With Boltzmann equation in r2SCAN, we obtain for SrCrReO₆ [P312] (remark: without scattering by spins) a κ_L,max/κ_L,min (r2SCAN, 300 K) of 1.59, a κ_lat along the lowest-conductivity axis (T = 300 K, r²SCAN) of 3.17 W/m·K and a directionally averaged lattice thermal conductivity κ_L at 300 K from the r2SCAN phonon BTE of 4.41 W/m·K.